Calculated properties

r2SCAN gives monoclinic Li<sub>4</sub>Ti<sub>3</sub>O<sub>8</sub> (P2, no. 3) a density of 3.57 g/cm³, an energy above competing phases of 19 meV/atom and a cohesive energy of 5.82 eV/atom.

PBEsol predicts that trigonal SrZn<sub>2</sub>As<sub>2</sub> (P-3m1, no. 164) has a volume of 22 Å³/atom.

PBEsol predicts that Ir3Te2Se6 (R-3) has a density of 9.40 g/cm³ and a states at Fermi level of 0.40 per eV per atom.

PBEsol gives trigonal TiSiC<sub>2</sub> (P3m1, no. 156) (under uniaxial strain of -2% in the [0001] direction) (remark: without LO-TO splitting) a top optical phonon of 725 cm-1.